Calculated properties

When ZrCu2Ga [No. 225] is calculated with optB88-vdW, the ΔHf is -0.3 eV atom⁻¹.

When the (101) surface of CaCu2O4 [I41/a] is calculated with r2SCAN meta-GGA (remark: may be polar), the surface energy σ is 1.6 J/m².